Computed values

MgAl2B6 (space group P6/mmm) by optB86b-vdW -> cell volume V 78.96 Å³, number of formula units Z 1, volume per atom 8.773 Å³
Ga<sub>3</sub>(BN<sub>4</sub>O<sub>12</sub>)(NO<sub>2</sub>)<sub>4</sub>(NO<sub>3</sub>)<sub>12</sub> (space group I-4, no. 82) by HSE06+D3 -> cell volume V (Z = 2) 2088 Å³